First-principles data

## Ba5Si3F in I4/mcm, no. 140
r²SCAN results
shear modulus: 17.6 GPa
Young's modulus: 44.3 GPa
Poisson ratio: 0.26
density: 4.41 g/cm³
hydrostatic bulk modulus: 30.4 GPa
universal anisotropy index: 0.20

## Ti2Al in P63/mmc, no. 194, neutral V_{Ti} (11-fold site), 36 atoms/cell
MVS results
density of states within about 0.4 eV of the Fermi level: 0.958 states/eV per atom

## SrMg3Al in P21/m
r²SCAN results
mean Bader charge (Sr): 1.23 e
mean Bader charge (Mg): 0.69 e
mean Bader charge (Al): -3.29 e

## NbFeSb half-Heusler, V_{Sb}, in the growth regime where the defect forms most readily
r2SCAN with HSE06 band edges results
formation energy with Fermi level in mid gap: 5.62 eV